Computed values

formula & space group & system & functional & remark & result & experiment \\
\hline
amorphous indium zinc oxide (In$_{0.76}$Zn$_{0.24}$O$_{1.38}$) & - & - & r2SCAN+rVV10 & a learned potential made the glass & mass per unit volume 6.646 g/cm^3; modulus of elasticity 109 GPa; average cation CN 5.25; average bond length 2.128 Å; formation energy per atom (E$_{form}$) -1.73 eV atom⁻¹ & - \\
Ru$_{2}$GaAs & P2$_{1}$, No. 4 & - & r2SCAN+rVV10 & - & shear modulus 87 GPa; modulus of elasticity 227 GPa & - \\
Ca$_{2}$IrH$_{5}$ & I4mm, No. 107 & - & MACE-MPA-0 (machine-learned potential) & - & lowest Γ-point phonon frequency excluding acoustic modes (imaginary reported as negative) 133.9 cm⁻¹ & - \\
krypton & Im$\bar{3}$m, No. 229 & - & SCAN & - & average electron effective mass 0.53 m_0 & Kr (solid, Fm-3m): electron mass 0.5 m_e (from Wannier series of methyl iodide impurity, impurity absorption spectra) \\
ZrRhSb & F$\bar{4}$3m, No. 216 & hole carriers & HSE06+SOC & - & peak τ-scaled power factor σS²/τ at 300 K 9.2 ×10¹⁰ W/(m K² s); peak τ-scaled power factor σS²/τ at 600 K 33 ×10¹⁰ W/(m K² s); peak τ-scaled power factor σS²/τ at 900 K 67 ×10¹⁰ W/(m K² s) & - \\
Ga$_{3}$O$_{3}$N & P$\bar{6}$, No. 174 & - & r2SCAN shifted to the HSE06 gap & - & computed absorption onset relative to the band gap 0.40 eV; direct absorption onset at α = 10 μm⁻¹ 4.73 eV; optical absorption coefficient for vertical transitions at a wavelength of 589 nm 0.00 per μm; ideal solar conversion efficiency of a 0.5 micron thick PV cell without phonon-assisted absorption 5.3 % & - \\
BaAu2AsSe4 & I222 & - & r2SCAN+rVV10 & - & Ba 5p orbital occupancy per atom 6.0; mean energy of the filled barium 5p states measured from the Fermi level -13.56 eV; Au 5d orbital occupancy per atom 9.6; mean energy of the filled gold 5d states measured from the Fermi level -3.80 eV; As 4s orbital occupancy per atom 1.8; mean energy of the filled arsenic 4s states measured from the Fermi level -11.63 eV & - \\
Ga$_{2}$AlAs$_{3}$ & C222, No. 21 & - & PET-OMat-S (machine-learned potential) & - & lowest Γ-point phonon frequency excluding acoustic modes (imaginary reported as negative) 72.14 cm⁻¹ & - \\
TaNiPt$_{2}$ & I4/mmm, No. 139 & - & DFT (r2SCAN) & - & ΔH$_{f}$ -0.69 eV atom⁻¹ & - \\
CuGa$_{5}$S$_{8}$ & P$\bar{4}$2m, No. 111 & free carriers (electrons) & r2SCAN+SOC & - & thermoelectric power (TEP) at 300 K with doping of 1e+18 per cubic centimetre -312 μV/K; thermoelectric power (TEP) at 300 K with doping of 1e+19 per cubic centimetre -136 μV/K; thermoelectric power (TEP) at 300 K with doping of 1e+20 per cubic centimetre -66 μV/K & - \\
Ru(Se2O5)(SeO4) & Cc & - & r2SCAN shifted to the HSE06 gap & - & n$_{∞}$ 2.03; high-frequency dielectric constant 4.13; n at 589 nm 2.16; Δn(λ → ∞) 0.132; Δn(589 nm) 0.179; direct absorption onset at α = 1 μm⁻¹ 2.21 eV & - \\
TiCoPtZn & F$\bar{4}$3m, No. 216 & - & DFT (PBEsol) & - & electrical resistivity along the a axis at 300 K 35 μΩ cm; c-axis resistivity at 300 K 46 μΩ cm & - \\